Task: estimate the r2SCAN+SOC result for TiMo₅Sb₂ (No. 115).
Answer: unit cell volume (Z = 1) 131.8 Å³

Q: What does PBEsol give for In2Te3 (Fdd2)?
A: The unit cell volume is 1174 Å³ and the number of formula units Z is 8.

Q: What does EAM (force field) give for B2 CoFe?
A: The unit cell volume (Z = 1) is 22.75 Å³.

Task: estimate the r2SCAN result for PbSiGe2 (Pmm2).
Answer: unit cell volume (8 atoms) 209.3 Å³

Task: estimate the LDA result for PbGaAlTe₄ (No. 125).
Answer: unit cell volume (14 atoms) 425.0 Å³

Task: estimate the r2SCAN+rVV10 result for LaInSe (No. 129).
Answer: unit cell volume (6 atoms) 171.4 Å³ and volume per atom 28.56 Å³

Q: What does PBE give for KScTi₂O₆ (No. 38)?
A: The unit cell volume (Z = 2) is 245.5 Å³.

Q: What does PBEsol give for Y7SbS5 (Cmcm)?
A: The unit cell volume is 1152 Å³ and the number of atoms in the cell is 52.

Task: estimate the vdW-DF3-opt1 result for ordered RbAuSe₀.₅Te₀.₅ (No. 38).
Answer: unit cell volume 406.3 Å³, number of atoms in the cell 12 and volume per atom 33.86 Å³

Q: What does HSE06+D3 give for (C₂H₅ON)(As₄O₆) (No. 2)?
A: The unit cell volume is 506.5 Å³ and the number of formula units Z is 2.

Task: estimate the r2SCAN result for CdZn₂O₃ (No. 156).
Answer: unit cell volume (Z = 2) 158.0 Å³

Q: What does HSEsol give for zircon-type scandium(III) phosphate?
A: The unit cell volume (Z = 4) is 245.8 Å³.